Calculated properties

When a F-on-O substitution in SrLaMgTaO₆ (space group Pc, no. 7) (under growth conditions most conducive to the defect, on the 2a site at (0.0, 0.48, 0.79)) is calculated with r2SCAN with HSE06 band edges (remark: further charges may be stable), the energy of formation for net charge +1 with the electron chemical potential at the VBM is -3.57 eV and the energy of formation for net charge 0 with the electron chemical potential at the VBM is 1.33 eV.
When a Zr-on-Y substitution in SrY₂S₄ (space group Pnma, no. 62) (4c site (0.08, 0.25, 0.9), most favorable growth conditions for this defect) is calculated with r2SCAN with HSE06 band edges (remark: further charges may be stable), the energy of formation for net charge +1 with the electron chemical potential at the VBM is -1.98 eV and the energy of formation for net charge 0 with the electron chemical potential at the VBM is 0.28 eV.
We ran r2SCAN with HSE06 band edges on Zr on Sr's site in SrZrO3 (space group Pnma) (in the growth that favours it most) (remark: further charges may be stable) and found that its energy of formation for net charge +2 with the electron chemical potential at the VBM is -7.34 eV and its energy of formation for net charge +1 with the electron chemical potential at the VBM is -2.60 eV.
We ran r2SCAN with HSE06 band edges on a N-on-S substitution in ordered Mg₀.₈Cd₀.₂S (space group I-4m2, no. 119) (4f (0, 0.5, 0.65), growth limit minimizing the defect's ΔHf) (remark: further charges may be stable) and found that its energy of formation for net charge +3 with the electron chemical potential at the VBM is 2.14 eV, its energy of formation for net charge +2 with the electron chemical potential at the VBM is 2.26 eV, its energy of formation for net charge +1 with the electron chemical potential at the VBM is 2.79 eV, its energy of formation for net charge 0 with the electron chemical potential at the VBM is 3.28 eV and its energy of formation for net charge -1 with the electron chemical potential at the VBM is 4.36 eV.